## B2 AuTi, external pressure of 2.5 GPa
PBEsol+DMFT results
electronic specific-heat coefficient γ: 13.420 mJ/(mol K²)

## amorphous nickel-molybdenum-nitrogen (62 at.% Ni, 15 at.% Mo and 23 at.% N)
r2SCAN results
remark: a learned potential made the glass
D(E_F): 0.87 per eV per atom
unrenormalized Sommerfeld coefficient γ: 2.4 ×10⁻⁴ k_B/K per atom